crystal, symmetry, case, functional, result
Ga2SeTe2, Cc, "P on the Se site, 1 in 6", r2SCAN+D3(BJ)-ATM, substitution energy 1.75 eV
TiZr5N6, C2/m, -, r2SCAN, K_0 263 GPa